We ran DFT (r2SCAN) on tetragonal Hf5Bi4(001) surface [No. 87] (3.8 Å thick film) and found that its E_vac − E_F is 4.2 eV.
We ran r2SCAN+rVV10 with HSE06 band edges on a tellurium atom occupying an iodine lattice site in tetragonal Rb2K2OI2 [No. 139] (remark: further charges may be stable) and found that its (0/-1) acceptor level above the valence band is 0.96 eV and its (0/-1) acceptor level below the conduction band is 1.48 eV.